* CaAuF6 (P-1): DFT-r2SCAN rigidity modulus 20.7 GPa, elastic modulus 53.2 GPa, ν 0.28, density ρ 5.18 g/cm³, hydrostatic bulk modulus 36.9 GPa, universal elastic anisotropy (A_U) 5.8
* Hg2GeSiAs4 (I-4): r²SCAN+rVV10 rigidity modulus 32.6 GPa, elastic modulus 84.1 GPa, ν 0.29, density ρ 6.82 g/cm³, hydrostatic bulk modulus 67.1 GPa, universal elastic anisotropy (A_U) 0.72
* Cu2ZnSiSe4 (I-42m): DFT-r2SCAN rigidity modulus 31 GPa, elastic modulus 82 GPa
* Sr2CrNbO6 (Fm-3m): r²SCAN+U rigidity modulus 112 GPa, elastic modulus 278 GPa, ν 0.24, density ρ 5.63 g/cm³, hydrostatic bulk modulus 180 GPa, universal elastic anisotropy (A_U) 0.06
* Rb3TlAt4 (R-3m): r²SCAN+rVV10 rigidity modulus 6 GPa, elastic modulus 15 GPa
* platinum indium germanide (Pt6InGe) (P4/mmm): DFT-r2SCAN rigidity modulus 63.2 GPa, elastic modulus 173 GPa, ν 0.37, density ρ 18 g/cm³, hydrostatic bulk modulus 225 GPa, universal elastic anisotropy (A_U) 0.29
* magnesium arsenide (Mg3As2) (R-3c): DFT-r2SCAN rigidity modulus 29.3 GPa, elastic modulus 74.0 GPa, ν 0.26, density ρ 3.28 g/cm³, hydrostatic bulk modulus 48.6 GPa, universal elastic anisotropy (A_U) 0.41 [measured: Mg3As2 (phase not stated): density = 3.148 g/cm³ (298 K, cubic)]
* tin arsenide (SnAs) (I4mm): r²SCAN+rVV10 rigidity modulus 35.9 GPa, elastic modulus 90.0 GPa, ν 0.25, density ρ 6.55 g/cm³, hydrostatic bulk modulus 56.1 GPa, universal elastic anisotropy (A_U) 1.6
* scandium cobalt germanide (Sc4Co7Ge6) (Im-3m): DFT-r2SCAN rigidity modulus 102 GPa, elastic modulus 246 GPa, ν 0.21, density ρ 7.18 g/cm³, hydrostatic bulk modulus 143 GPa, universal elastic anisotropy (A_U) 0.01
* Ca2Rh3Zn (R-3m): DFT-r2SCAN rigidity modulus 43.6 GPa, elastic modulus 116 GPa, ν 0.33, density ρ 7.13 g/cm³, hydrostatic bulk modulus 115 GPa, universal elastic anisotropy (A_U) 0.41
* HfZrCoSi2 (C2/m): DFT-r2SCAN rigidity modulus 109 GPa, elastic modulus 268 GPa, ν 0.23, density ρ 8.13 g/cm³, hydrostatic bulk modulus 167 GPa, universal elastic anisotropy (A_U) 0.16
* Ti6AlSn (P-6m2): DFT-r2SCAN rigidity modulus 39.2 GPa, elastic modulus 106 GPa, ν 0.36, density ρ 5.21 g/cm³, hydrostatic bulk modulus 124 GPa, universal elastic anisotropy (A_U) 2.0
* manganese scandium hafnium nitride (MnScHf3N5) (Cm): DFT-r2SCAN rigidity modulus 165 GPa, elastic modulus 403 GPa
* C30H30Gd2N2O16 (P-1): r²SCAN+rVV10 rigidity modulus 9.4 GPa, elastic modulus 25.0 GPa, ν 0.33, density ρ 2.08 g/cm³, hydrostatic bulk modulus 17.6 GPa, universal elastic anisotropy (A_U) 9.1
* BaIr3Zn2 intermetallic (P6/mmm): DFT-r2SCAN rigidity modulus 41.0 GPa, elastic modulus 113 GPa, ν 0.37, density ρ 12.9 g/cm³, hydrostatic bulk modulus 150 GPa, universal elastic anisotropy (A_U) 1.9
* B2 HfRu (Pm-3m): DFT-r2SCAN rigidity modulus 109 GPa, elastic modulus 278 GPa, ν 0.28, density ρ 13.8 g/cm³, hydrostatic bulk modulus 209 GPa, universal elastic anisotropy (A_U) 0.35
* V2NF3 (P4/mmm): r²SCAN+U rigidity modulus 93 GPa, elastic modulus 234 GPa
* ScZrTa3Os5 intermetallic (R3m): DFT-r2SCAN rigidity modulus 102 GPa, elastic modulus 270 GPa
* barium copper chromium selenide (BaCuCrSe3) (P21/m): DFT-r2SCAN rigidity modulus 29.0 GPa, elastic modulus 73.4 GPa, ν 0.27, density ρ 5.80 g/cm³, hydrostatic bulk modulus 50.2 GPa, universal elastic anisotropy (A_U) 1.4
* strontium zirconium platinum germanide (Sr2ZrPt7Ge3) (I-4m2): DFT-r2SCAN rigidity modulus 49.9 GPa, elastic modulus 133 GPa, ν 0.33, density ρ 12.4 g/cm³, hydrostatic bulk modulus 133 GPa, universal elastic anisotropy (A_U) 0.14
* Y2ZrCo2 intermetallic (Immm): DFT-r2SCAN rigidity modulus 32.7 GPa, elastic modulus 85.8 GPa, ν 0.31, density ρ 6.21 g/cm³, hydrostatic bulk modulus 73.0 GPa, universal elastic anisotropy (A_U) 1.1
* BaRuAl4 intermetallic (Pmma): DFT-r2SCAN rigidity modulus 32.9 GPa, elastic modulus 82.5 GPa, ν 0.25, density ρ 4.39 g/cm³, hydrostatic bulk modulus 53.8 GPa, universal elastic anisotropy (A_U) 0.97
* Sc3Co2In4 (P-6): DFT-r2SCAN rigidity modulus 51.3 GPa, elastic modulus 128 GPa, ν 0.24, density ρ 6.86 g/cm³, hydrostatic bulk modulus 82.7 GPa, universal elastic anisotropy (A_U) 0.35
* Nd(NH2SO3)3·2H2O (P-1): r²SCAN+rVV10 rigidity modulus 16.6 GPa, elastic modulus 42.0 GPa, ν 0.26, density ρ 2.78 g/cm³, hydrostatic bulk modulus 26.8 GPa, universal elastic anisotropy (A_U) 1.2